Computed values

According to r2SCAN, CaAu7In2Si2 in C2/m has a mean atoms-in-molecules (AIM) basin volume for Ca of 14.4 Å3, a mean atoms-in-molecules (AIM) basin volume for Au of 25.2 Å3, a mean atoms-in-molecules (AIM) basin volume for In of 21.3 Å3 and a mean atoms-in-molecules (AIM) basin volume for Si of 11.1 Å3.